{"compound": "YAl2N3", "space_group": "Cmc2_1, orthorhombic", "method": "r²SCAN", "average phonon frequency of the Y atoms [cm-1]": 180, "average phonon frequency of the Al atoms [cm-1]": 430, "average phonon frequency of the N atoms [cm-1]": 553}
{"compound": "lutetium orthoniobate (LuNbO4)", "space_group": "C2/m, monoclinic", "method": "r²SCAN", "average phonon frequency of the Lu atoms [cm-1]": 143, "average phonon frequency of the Nb atoms [cm-1]": 260, "average phonon frequency of the O atoms [cm-1]": 425}
{"compound": "Sr6Ga2RuO12", "space_group": "C2/m", "method": "r²SCAN", "arithmetic mean of the phonon frequencies [cm-1]": 287, "Θ_D from the first moment of the phonon DOS [K]": 551, "largest phonon band gap [cm-1]": 15, "zero-point vibrational energy [meV/atom]": 53.4, "constant-volume specific heat (Cv, 298 K) [kJ/(kg K)]": 0.455}
{"compound": "Mg2Ga2Se2S3", "space_group": "P-3m1, trigonal", "method": "r2SCAN+rVV10", "average phonon frequency of the Mg atoms [cm-1]": 227, "average phonon frequency of the Ga atoms [cm-1]": 181, "average phonon frequency of the Se atoms [cm-1]": 158, "average phonon frequency of the S atoms [cm-1]": 242}
{"compound": "Ba2Cu2Te2S", "space_group": "C2/m, monoclinic", "method": "r2SCAN+rVV10", "average phonon frequency of the Ba atoms [cm-1]": 84, "average phonon frequency of the Cu atoms [cm-1]": 92, "average phonon frequency of the Te atoms [cm-1]": 99, "average phonon frequency of the S atoms [cm-1]": 221}
{"compound": "SrV2(P2O7)2", "space_group": "P-1, triclinic", "method": "r2SCAN+U", "average phonon frequency of the Sr atoms [cm-1]": 107, "average phonon frequency of the V atoms [cm-1]": 307, "average phonon frequency of the P atoms [cm-1]": 644, "average phonon frequency of the O atoms [cm-1]": 525}
{"compound": "calcium zinc oxysulfide (CaZnOS)", "space_group": "P6_3mc, hexagonal", "method": "r²SCAN", "average phonon frequency of the Ca atoms [cm-1]": 204, "average phonon frequency of the Zn atoms [cm-1]": 160, "average phonon frequency of the O atoms [cm-1]": 395, "average phonon frequency of the S atoms [cm-1]": 248}
{"compound": "Sr3Bi2Se6", "space_group": "R-3m, rhombohedral", "method": "r2SCAN+rVV10", "average phonon frequency of the Sr atoms [cm-1]": 122, "average phonon frequency of the Bi atoms [cm-1]": 70, "average phonon frequency of the Se atoms [cm-1]": 122}